GGA-PBEsol predicts that K2SSb2Se3 (P1) (remark: doubtful) has a total (electronic + ionic) dielectric constant of 17.0.
r²SCAN and r²SCAN+rVV10 gives BaCaSe2 (R-3m) a total (electronic + ionic) dielectric constant of 11.6.
r²SCANh gives Ge3O8Zn2 (P4_332) a total (electronic + ionic) dielectric constant of 9.2.
r²SCAN gives GaInO3 II (+2.25% [0001]/[11-20] shear strain) a total (electronic + ionic) dielectric constant of 11.8.